First-principles data

WFeRhPt (#119) | r2SCAN with spin–orbit coupling | orbital contribution to the Pt magnetic moment with spins oriented along the a axis 0.011 μ_B
NaBa$_{3}$RuO$_{6}$ (#167) | r2SCAN with spin–orbit coupling | orbital moment of O for c-axis magnetisation 0.003 μ_B | orbital contribution to the O magnetic moment with spins oriented along the a axis 0.003 μ_B
YFe$_{3}$Co$_{2}$ (#191) | r2SCAN with spin–orbit coupling | orbital moment of Co for c-axis magnetisation 0.084 μ_B | orbital contribution to the Co magnetic moment with spins oriented along the a axis 0.067 μ_B
Fe2CoPtN (P4/mmm) | r2SCAN with spin–orbit coupling | orbital contribution to the Pt magnetic moment with spins oriented along the a axis 0.127 μ_B | orbital contribution to the N magnetic moment with spins oriented along the a axis 0.003 μ_B
VCrMnRu (#216) | r2SCAN with spin–orbit coupling | orbital contribution to the V magnetic moment with spins oriented along the a axis -0.018 μ_B | orbital contribution to the Cr magnetic moment with spins oriented along the a axis -0.005 μ_B | orbital contribution to the Mn magnetic moment with spins oriented along the a axis 0.010 μ_B | orbital contribution to the Ru magnetic moment with spins oriented along the a axis -0.012 μ_B
La$_{12}$Co$_{6}$Si (#204) | r2SCAN with spin–orbit coupling | Co orbital moment for magnetization along the b axis 0.040 μ_B | orbital contribution to the La magnetic moment with spins oriented along the a axis -0.002 μ_B | orbital contribution to the Co magnetic moment with spins oriented along the a axis 0.043 μ_B
Co2TiIn (Fm-3m) | r2SCAN with spin–orbit coupling | orbital moment of Co for c-axis magnetisation 0.047 μ_B | orbital contribution to the Co magnetic moment with spins oriented along the a axis 0.051 μ_B
VNi$_{4}$Ir (#12) | r2SCAN with spin–orbit coupling | orbital moment per V atom for M ∥ [1 0 −0.08] -0.003 μ_B | V orbital moment for magnetization along the b axis -0.009 μ_B
Fe$_{4}$CoSiB$_{2}$ (#140) | r2SCAN with spin–orbit coupling | orbital moment of Co for c-axis magnetisation 0.068 μ_B | orbital contribution to the Co magnetic moment with spins oriented along the a axis 0.066 μ_B
VSn$_{4}$ (#229) | r2SCAN with spin–orbit coupling | orbital moment of V for c-axis magnetisation -0.046 μ_B | orbital contribution to the V magnetic moment with spins oriented along the a axis -0.046 μ_B
CrIrI$_{6}$ (#5) | r2SCAN with spin–orbit coupling | Cr orbital moment for magnetization along the b axis 0.051 μ_B
Zr2Co2Zn3 (C2/m) | r2SCAN with spin–orbit coupling | Co orbital moment for magnetization along the b axis 0.047 μ_B